DFT results

Within r²SCAN, LiYbPd2Sn4 (Amm2) is found to have a hull distance of 21 meV atom⁻¹, an E_coh of 3.67 eV per atom, a Fermi-level density of states of 0.43 per eV per atom, a bare Sommerfeld coefficient of 8.16 mJ/(mol K²), a theoretical density of 8.25 g/cc and an energy of formation including the spin-orbit interaction of -0.558 eV per atom.
Ba2Pt4In3Ge (P-4m2, #115) was studied in r²SCAN, where its hull distance equals 61 meV atom⁻¹, its E_coh equals 4.56 eV per atom, its Fermi-level density of states equals 0.48 per eV per atom, its bare Sommerfeld coefficient equals 11.4 mJ/(mol K²), its theoretical density equals 10.32 g/cc and its energy of formation including the spin-orbit interaction equals -0.734 eV per atom.
Within r²SCAN, Sc5Co2Ni (I4/mcm, #140) is found to have a hull distance of 75 meV atom⁻¹, an E_coh of 4.48 eV per atom, a Fermi-level density of states of 0.66 per eV per atom, a bare Sommerfeld coefficient of 12.48 mJ/(mol K²) and a theoretical density of 4.58 g/cc.
AgAu6Al2 (C2/m, #12) was studied in r²SCAN, where its hull distance equals 85 meV atom⁻¹, its E_coh equals 3.55 eV per atom, its Fermi-level density of states equals 0.28 per eV per atom, its bare Sommerfeld coefficient equals 6.03 mJ/(mol K²), its theoretical density equals 13.11 g/cc and its energy of formation including the spin-orbit interaction equals -0.160 eV per atom.
Within r²SCAN, La3Mg11 (Immm, #71) is found to have a hull distance of 71 meV atom⁻¹, an E_coh of 2.25 eV per atom, a Fermi-level density of states of 0.62 per eV per atom, a bare Sommerfeld coefficient of 20.6 mJ/(mol K²) and a theoretical density of 2.97 g/cc.
Within r2SCAN+rVV10, Ba2CaYTe4 (P2/m, #10) is found to have a hull distance of 27 meV atom⁻¹, an E_coh of 4.53 eV per atom, a Fermi-level density of states of 0.28 per eV per atom, a bare Sommerfeld coefficient of 5.36 mJ/(mol K²), a theoretical density of 5.30 g/cc and an energy of formation including the spin-orbit interaction of -1.899 eV per atom.
Within r²SCAN, PdCu3Al4 (P4/mmm, #123) is found to have a hull distance of 37 meV atom⁻¹, an E_coh of 4.15 eV per atom, a Fermi-level density of states of 0.18 per eV per atom, a bare Sommerfeld coefficient of 3.44 mJ/(mol K²) and a theoretical density of 6.35 g/cc.
V4ZnAsN2 (P-6m2, #187) was studied in r²SCAN, where its hull distance equals 141 meV atom⁻¹, its E_coh equals 4.85 eV per atom, its Fermi-level density of states equals 0.55 per eV per atom, its bare Sommerfeld coefficient equals 10.32 mJ/(mol K²) and its theoretical density equals 6.60 g/cc.
Cs3Ag2Cl2F5 (I4/mmm, #139) was studied in r²SCAN, where its hull distance equals 40 meV atom⁻¹, its E_coh equals 3.21 eV per atom, its Fermi-level density of states equals 0.15 per eV per atom, its bare Sommerfeld coefficient equals 4.2 mJ/(mol K²) and its theoretical density equals 4.84 g/cc.
Within r²SCAN, MgPdGa (Pnma, #62) is found to have a hull distance of 0.0 meV atom⁻¹, an E_coh of 3.48 eV per atom, a Fermi-level density of states of 0.29 per eV per atom, a bare Sommerfeld coefficient of 2.04 mJ/(mol K²) and a theoretical density of 6.75 g/cc.
Within r²SCAN, NaBa2OsO6 (Fm-3m, #225) is found to have a hull distance of 0.0 meV atom⁻¹, an E_coh of 5.24 eV per atom, a Fermi-level density of states of 0.38 per eV per atom, a bare Sommerfeld coefficient of 9.0 mJ/(mol K²), a theoretical density of 6.84 g/cc and an energy of formation including the spin-orbit interaction of -2.213 eV per atom.
Sc3MnAl3Si2 (P-62m, #189) was studied in r²SCAN, where its hull distance equals 0.0 meV atom⁻¹, its E_coh equals 4.58 eV per atom, its Fermi-level density of states equals 0.46 per eV per atom, its bare Sommerfeld coefficient equals 9.72 mJ/(mol K²) and its theoretical density equals 3.54 g/cc.
Within r²SCAN, CaPd3PtB (P6/mmm, #191) is found to have a hull distance of 72 meV atom⁻¹, an E_coh of 4.94 eV per atom, a Fermi-level density of states of 0.30 per eV per atom, a bare Sommerfeld coefficient of 4.26 mJ/(mol K²), a theoretical density of 9.76 g/cc and an energy of formation including the spin-orbit interaction of -0.555 eV per atom.
Within r²SCAN, YPt3B (P2_1/m, #11) is found to have a hull distance of 85 meV atom⁻¹, an E_coh of 6.39 eV per atom, a Fermi-level density of states of 0.24 per eV per atom, a bare Sommerfeld coefficient of 2.80 mJ/(mol K²), a theoretical density of 14.43 g/cc and an energy of formation including the spin-orbit interaction of -0.888 eV per atom.
SrAgAuZn2 (Imm2) was studied in r²SCAN, where its hull distance equals 48 meV atom⁻¹, its E_coh equals 2.57 eV per atom, its Fermi-level density of states equals 0.35 per eV per atom, its bare Sommerfeld coefficient equals 4.10 mJ/(mol K²), its theoretical density equals 8.12 g/cc and its energy of formation including the spin-orbit interaction equals -0.370 eV per atom.
La6Sb5S (C2/m, #12) was studied in r2SCAN+rVV10, where its hull distance equals 15 meV atom⁻¹, its E_coh equals 5.20 eV per atom, its Fermi-level density of states equals 0.23 per eV per atom, its bare Sommerfeld coefficient equals 6.5 mJ/(mol K²), its theoretical density equals 6.14 g/cc and its energy of formation including the spin-orbit interaction equals -1.667 eV per atom.